orthorhombic PbSi4C3Ge2 (No. 44) | LAK (remark: doubtful: it includes the strain energy of another functional's geometry) | ΔH_f 0.3 eV atom⁻¹
rhombohedral BiAsTeSe2 (No. 160) | r2SCAN+rVV10 | ΔH_f -0.2 eV atom⁻¹